Simulation summary

PBEsol gives TmAg₄Zn (Cmc2₁, #36) a PBEsol band gap excluding f states (at the Hubbard-I valence) of 0.0 eV. PBEsol gives Tm₂Zn₁₇ (R3̄m, #166) a PBEsol band gap excluding f states (at the Hubbard-I valence) of 0.0 eV.